Computed values

formula & space group & functional & result \\
\hline
PbMnB$_2$O$_6$ & #148 & r2SCAN+U & conventional cell volume (hexagonal axes, Z = 3) 321.0 Å³ \\
HfSSe & #156 & PBE+D3(BJ) & conventional cell volume (3 atoms) 68.57 Å³ \\
TlC6OF5 & P-1 & r2SCAN+rVV10 & cell volume 331.2 Å³; number of atoms in the cell 26 \\
RbLaSe2 & R-3m & PBE & unit-cell volume (hexagonal axes, 12 atoms) 416.9 Å³ \\
YRhSn2 & Cmcm & r²SCAN & volume of the unit cell 374.6 Å³; number of formula units Z 4 \\
GaCuHf & #187 & r2SCAN+SOC & cell volume V 96.17 Å³; number of atoms in the cell 6 \\
Mn$_3$Si & #123 & PBEsol & volume of the conventional unit cell (Z = 1) 42.34 Å³ \\
B2 WMo & Pm-3m & PET-OMAD-S (machine-learned potential) & cell volume V (2 atoms) 31.00 Å³; volume per atom 15.50 Å³ \\
B2 TiCo & #221 & PBE & unit cell volume 26.65 Å³; number of formula units Z 1 \\
Ni$_5$Y$_2$Si$_2$ & #123 & SevenNet-l3i5 (machine-learned potential) & unit-cell volume 134.3 Å³; number of formula units Z 1; volume per atom 14.93 Å³ \\
InGaO$_3$ & #194 & PBEsol & cell volume V 117.5 Å³; number of formula units Z 2 \\
Th$_2$COTe & #66 & r2SCAN+rVV10 & unit cell volume (20 atoms) 444.2 Å³ \\